Task: estimate the r²SCAN+rVV10 result for (CO2)(BF3)2 in P-1.
Answer: volume of the conventional unit cell 142.3 Å³ and number of formula units Z 1

Task: estimate the PBEsol result for La5Ge3C in P63/mcm.
Answer: volume of the conventional unit cell (Z = 2) 469.8 Å³

Q: What does PBE give for MgCdSe2 in R3m?
A: The volume of the conventional unit cell (hexagonal axes) is 680.3 Å³ and the number of formula units Z is 6.

Q: What does MACE-MPA-0 (machine-learned potential) give for LaInO₃ in #167?
A: The volume of the conventional unit cell (hexagonal axes) is 432.3 Å³ and the number of formula units Z is 6.

Task: estimate the BEEF-vdW result for K₂NaTlV₂O₆F₂ in #164.
Answer: volume of the conventional unit cell 252.7 Å³ and number of formula units Z 1

Q: What does PBEsol give for Y₂Hf₂N₃ in #12?
A: The volume of the conventional unit cell is 207.2 Å³ and the number of atoms in the cell is 14.

Q: What does PBE give for GaAl₂As₃ in #44?
A: The volume of the conventional unit cell is 282.9 Å³ and the number of atoms in the cell is 12.

Q: What does PET-MAD-S 1.6 (machine-learned potential) give for Ra₂SrWO₆ in #12?
A: The volume of the conventional unit cell is 332.9 Å³ and the number of atoms in the cell is 20.